Computed values

## ordered GeSe₀.₇₅S₀.₂₅(010) slab (Pmn2₁, #31), Ge₂SeS termination above Ge₂Se₂, from the bulk band edges
HSE06 results
surface electron affinity: 3.50 eV

## NaH2AsO4·H2O (P21/m), (10-1) surface, ending in O over H and H, from the bulk band edges
r²SCAN+rVV10 results
surface electron affinity: 3.33 eV

## BaAg₂SiSe₂Te₂(110) slab (Fmm2, #42), 7.3 Å thick layer
HSE06 results
surface electron affinity: 3.31 eV

## Ge₃C₂(110) slab (Imm2, #44), 8.1 Å thick layer
HISS+SOC results
remark: doubtful: this k-mesh is coarse for a metal
surface electron affinity: 4.43 eV

## CaAuBiSe₃(010) slab (P2₁/m, #11), 6.0 Å thick layer
HLE17 results
surface electron affinity: 4.06 eV

## SbS₂(310) slab (C2/m, #12), S termination above Sb, from the bulk band edges
HSE06 results
surface electron affinity: 4.29 eV

## Hg₂CdS₃(110) slab (Cmc2₁, #36), HgCdS₂ termination above Hg₂S₂, from the bulk band edges
HSE06 results
surface electron affinity: 5.08 eV

## ordered Hf₀.₈Zr₀.₂Se₂, isolated sheet, +3% equibiaxial in-plane strain
r2SCAN results
electron affinity: 4.89 eV

## Gd₆MoO₁₂(0001) slab (R3̄, #148), 3 O termination above 3 O and 3 Gd, from the bulk band edges
HSE06 results
surface electron affinity: 3.28 eV

## monoclinic Sr₂CoWO₆(010) slab, O termination above O, from the bulk band edges
HSE06 results
surface electron affinity: 3.12 eV

## BaSr2ZnO4 (Cmcm), (001) surface, ending in half a plane of BaZnO over O, from the bulk band edges
HSE06 results
surface electron affinity: 0.62 eV

## chalcopyrite CuAlTe₂(110) slab, CuAlTe₂ termination above CuAlTe₂, from the bulk band edges
HSE06 results
surface electron affinity: 3.15 eV